Calculated properties

## alpha-GeS, Ge self-interstitial (Ge_i)
r²SCAN+rVV10 with HSE06 band edges results
remark: further charges may be stable
transition level above valence band (+2/0): 0.68 eV
transition level below conduction band (+2/0): 1.01 eV

## β-N4Si3 (space group P63/m), substitutional Mg impurity at the Si site (Mg_Si)
r²SCAN with HSE06 band edges results
remark: further charges may be stable
transition level above valence band (-1/-2): 1.61 eV
transition level below conduction band (-1/-2): 4.15 eV

## galena (PbS) (space group Fm-3m), interstitial H
HSE06 results
transition level above valence band (+1/0): 0.81 eV
transition level below conduction band (+1/0): 0.00 eV

## BeCdS2 (space group Pna21), Be self-interstitial (Be_i)
DD-RSH-CAM results
transition level above valence band (+2/+1): 2.74 eV
transition level below conduction band (+2/+1): 1.41 eV
transition level above valence band (+1/0): 3.26 eV
transition level below conduction band (+1/0): 0.89 eV
transition level above valence band (0/-1): 3.68 eV
transition level below conduction band (0/-1): 0.47 eV